Calculated properties

orthorhombic lanthanum ruthenium nitride La2RuN3 (Immm, #71) was studied in r²SCAN, where its volume of the unit cell (Z = 2) equals 186.4 Å³.
Within r²SCAN, K2RuO3(OH)2 (P212121) is found to have a volume of the unit cell of 560.0 Å³, a number of atoms in the cell of 40 and a volume per atom of 14.00 Å³.
hexagonal Ni6GeSi2 (P-62m, #189) was studied in LDA, where its volume of the unit cell equals 96.14 Å³ and its number of formula units Z equals 1.
CsTaB6O12 (R-3) was studied in r²SCAN+rVV10, where its volume of the unit cell (hexagonal axes) equals 730.2 Å³, its number of atoms in the cell equals 60 and its volume per atom equals 12.17 Å³.
Within r²SCAN, trigonal sodium thallium zinc fluoride NaTlZnF6 (P-31c, #163) is found to have a volume of the unit cell (18 atoms) of 250.6 Å³.
Within HSE06, trigonal Rb3Na3Cd6AsP5 (P31m, #157) is found to have a volume of the unit cell of 477.5 Å³ and a number of formula units Z of 1.
Within BEEF-vdW, CaBr2F8 (P4/mcc) is found to have a volume of the unit cell (Z = 2) of 409.9 Å³ and a volume per atom of 18.63 Å³.
hexagonal hafnium manganese germanide HfMnGe (P-62m, #189) was studied in PBEsol, where its volume of the unit cell (9 atoms) equals 139.2 Å³ and its volume per atom equals 15.47 Å³.